formula; symmetry; theory; energy separation ΔE to the next valence band [eV]
C15H15F2N3O4S; P-1; r2SCAN+rVV10; 0.00